rhombohedral Y$_{2}$Sc$_{3}$Se$_{5}$ (R$\bar{3}$m) was studied in r2SCAN, where its spread of the superconducting gap over the Fermi surface in r2SCAN equals 55 %, its coherence length without defects in r2SCAN equals 277 nm, its London penetration depth without defects in r2SCAN equals 78 nm, its product of λ and the phonons' mean square energy in r2SCAN equals 151 meV² and its logarithmic mean energy of the phonons that couple in r2SCAN equals 14.8 meV.